DFT results

| crystal | space group | case | method | remark | result |
|---|---|---|---|---|---|
| NaGaGeO4 | I-4, no. 82 | - | HSE06+BSE | - | binding energy E_b of the lowest-energy direct exciton 0.829 eV; lowest bright exciton energy 4.520 eV; refractive index at 589 nm including excitonic effects 1.758 |
| Fe6GeSi | P4/mmm, no. 123 | - | GGA-PBEsol | - | electronic DOS in a window of about ±0.4 eV centered on the Fermi energy 0.945 states/eV per atom; spin polarization ratio near the Fermi energy -50.40 %; maximum local spin moment 2.130 μ_B |
| amorphous La2O3 | - | interstitial Cu, mean over sites | HSE06 hybrid DFT | this method missed its lab check; a learned potential made the glass; often inside a band | vertical transition level (+1 → +2) relative to the valence band maximum 0.13 eV; E_CBM − ε_vert(+1→+2) 4.57 eV |
| MoMnGaC | P-3m1 | - | GGA-PBEsol | - | volume 11.9 Å3/atom |
| Au3SF2 | Immm, no. 71 | ε = +2.4% along [100], all other strain components zero | HSE06+D3(BJ) | - | electronic DOS in a window of about ±0.2 eV centered on the Fermi energy 0.165 states/eV per atom; ΔE vs. the undeformed cell 3.537 meV atom⁻¹; applied uniaxial stress (σ > 0 for tension) 2.854 GPa |
| ScMg2Zn9 | R-3m, no. 166 | - | r2SCAN meta-GGA | - | Im ε_inter at ħω = 3 eV 21; Im ε_inter at ħω = 5 eV 4.0 |
| LaHCl2 | R3m | - | r2SCAN+rVV10 | - | La 5d electron count per atom (filled states) 1.7; La 4f electron count per atom (filled states) 0.2; occupied La 4f band centre relative to the VBM -0.80 eV; H 1s electron count per atom (filled states) 1.1; occupied H 1s band centre relative to the VBM -0.64 eV; Cl 3p electron count per atom (filled states) 5.4 |
| FeS | P6_3/mmc, no. 194 | - | PBEsol+DMFT | - | largest long-lived d-shell local moment in the paramagnetic state 0.671 μ_B; largest equal-time local magnetic moment of any d shell 1.818 μ_B; effective mass enhancement 1.804 |
| Ba2AuAl7 | P4mm, no. 99 | - | r2SCAN meta-GGA | - | reflectance at 450 nm 57 %; reflectance at 550 nm 58 %; reflectance at 633 nm 58 %; reflectance at 650 nm 57 % |
| In0.25Ga0.75As/InAs0.375P0.625 on GaAs0.5625Sb0.4375(001) | - | - | HSE06+SOC | - | CBO (second layer relative to the first layer) 0.043 eV; VBO (first layer relative to the second layer) 0.230 eV; computed energy gap of the first layer 0.689 eV; computed energy gap of the second layer 0.962 eV |
| Ba4Pd2Au | I-42d, no. 122 | - | r2SCAN meta-GGA | - | zz component of the Ba electric-field-gradient tensor in its principal axis system -3.44 ×10²¹ V/m²; quadrupole asymmetry parameter for barium 0.11; magnitude of the Ba quadrupole coupling constant 19.6 MHz; highest Ba NQR frequency 9.83 MHz; zz component of the Pd electric-field-gradient tensor in its principal axis system -5.44 ×10²¹ V/m²; quadrupole asymmetry parameter for palladium 0.43 |
| HgNiO3 | R-3c, no. 167 | - | r2SCAN meta-GGA | - | net spin moment 0.00 μ_B/atom |
| KCo2Se2 | I4/mmm | - | r2SCAN and PBEsol+U | - | wavenumber ν̃ of the most intense IR line 113 cm^-1; absolute infrared intensity of the most intense band 94.9 km/mol; sum of IR intensities 192 km/mol |
| VZrS2Se2 | P-3m1 | at 3 GPa | HSE06 hybrid DFT | - | net spin moment 0.18 μ_B/atom |
| SnGeVO6 | P42nm | at 600 K | r2SCAN+U | - | cutoff frequency for 50% of the phonon heat transport 93 cm^-1; cutoff frequency for 90% of the phonon heat transport 264 cm^-1 |
| CS2 | P4_2/mnm, no. 136 | at a pressure of 0.5 GPa | MGGAC | doubtful | electron effective mass m* 1.15 m₀ |